Simulation summary

VSb3Se8 in R-3m by HSE06 hybrid DFT -> computed spin-resolved band gap (one channel) 0.59 eV
SrPtO3 in P6322 by TASK (remark: doubtful) -> electron effective mass 2.42 m₀
Ga3AlP4 in P-43m, Si on Ga's site, in the growth that favours it most by r²SCAN with HSE06 band edges (remark: further charges may be stable) -> E_f(q = +1, E_F = E_VBM) -0.98 eV, E_f(q = 0, E_F = E_VBM) 1.27 eV, E_f(q = -1, E_F = E_VBM) 3.93 eV
intermetallic HfPdIn in P-62c, no. 190 by r2SCAN meta-GGA -> worst-axis ρ_0λ 100 ×10⁻¹⁶ Ω m²
Pd3AgSb8 in R-3 by r2SCAN meta-GGA -> reflectivity for light of wavelength 450 nm 65 %, reflectivity for light of wavelength 550 nm 63 %, reflectivity for light of wavelength 633 nm 62 %, reflectivity for light of wavelength 650 nm 62 %
film of Zr(0001) on Al-terminated Ti2AlC(0001) by r²SCAN+rVV10 (remark: this method failed its lab check) -> interfacial work of separation 3.46 J/m^2, adhesion work (no more than twice the surface energy of the metal) 3.46 J/m^2, equilibrium contact angle 39 deg
intermetallic Mg5Ag4Zn2 in P-1, no. 2 by r2SCAN meta-GGA -> bulk modulus K 67 GPa
Sm6TcO12 (samarium technetium oxide) in R-3, no. 148 by r2SCAN meta-GGA -> volume per atom 14 Å^3/atom